Q: What does GGA-PBEsol give for ordered Sn0.0625Ge0.8125Si0.125 [#156]?
A: The E_form is 0.0 eV/atom.

Q: What does r2SCANh give for CaHfN2 [#166]?
A: The theoretical bandgap energy is 1.5 eV.

Q: What does r²SCAN give for Fe2NiPt6 [#69]?
A: The Js is 0.88 T and the spin polarization ratio at the Fermi level is -25 %.

Q: What does GGA-PBEsol give for V7Cr [#139]?
A: The E_form is 0.0 eV/atom.

Task: estimate the vdW-DF3-opt2 result for Sr2SCl2 [#166].
Answer: lowest optical phonon frequency at Γ (imaginary shown as negative) 70.33 cm-1

Q: What does HSE06 give for armstrongite (CaZrSi6O15·2H2O)?
A: The theoretical bandgap energy is 6.8 eV.

Task: estimate the r²SCAN result for the 99Ru Mössbauer spectrum of Sm2RuGe2 [C2/m].
Answer: chemical isomer shift of Ru relative to ruthenium metal -0.42 mm/s and Mössbauer quadrupole coupling of ruthenium -0.33 mm/s

Q: What does r2SCAN+rVV10 shifted to the HSE06 gap give for C7H4Ag3O5P [P21/c]?
A: The n(589 nm) for E ⊥ bc is 1.89, the refractive index n along [010] at λ = 589 nm is 2.00 and the c-axis refractive index at 589 nm is 2.17.

Task: estimate the LDA result for YTlGeBr6 [#149].
Answer: E_form -1.5 eV/atom

Task: estimate the r²SCAN result for Rh substituting for Ge (site 2 of 2) in GeS2 [Fdd2] (1 in 12).
Answer: lattice parameter a 10.57 angstrom, unit-cell edge length b 22.80 angstrom, c-axis lattice parameter 8.365 angstrom, mean dopant–neighbour distance over the 4 closest atoms 2.275 angstrom and relative change in mean atomic volume 0.036 %

Q: What does PBEsol+DMFT give for Nb4O5 [#137] (-2.4% biaxial strain in the (110) plane)?
A: The largest paramagnetic-state d-shell local moment at long times is 0.074 μ_B, the instantaneous d-shell moment (maximum over sites) is 1.575 μ_B and the m*/m_band is 1.131.

Q: What does r2SCAN+rVV10 give for Cs2Gd7SiCl18 [#148]?
A: The distance to the convex hull is 12 meV atom⁻¹, the cohesion energy is 4.62 eV/atom and the crystal density is 4.16 g/cm3.

Q: What does r²SCAN give for Zr4Ag3Au [#99]?
A: The Fermi-level density of states g(EF) in the presence of SOC is 0.54 per eV per atom.

Task: estimate the r²SCAN result for the (001) surface plane of WCoP [#62] (W-terminated, with P beneath).
Answer: work function φ 4.3 eV

Task: estimate the r²SCAN result for Rh2Pt8Zn [#12].
Answer: second-order elastic constant C46 0.7 GPa

Q: What does r2SCAN+rVV10 give for ruthenium dioxide (100)/lithium telluride (111), coincidence cell 3 (remark: this method failed a lab check: work of separation)?
A: The work of separation is 0.598 J/m^2.